Calculations on PdNi₁₂Ag₃ in P4/mmm with HSE12s (remark: doubtful: the cells may be in different spin or electronic states, so their differences needn't come from the stated change; another spin order may be lower) yield a net magnetic moment of 11.48 μB per formula unit.
Calculations on K2CuCoO4 in I-4 with r2SCAN yield a total magnetic moment per formula unit of 4.0 μ_B.
With HSE06, we obtain for HfZrVTe₆ in Cm (remark: another spin order may be lower) a total magnetic moment per formula unit of 1.81 μ_B.
With r²SCAN+U, we obtain for chromium trifluoride (CrF₃) in P6/mmm a total magnetic moment of 0.00 μB per formula unit.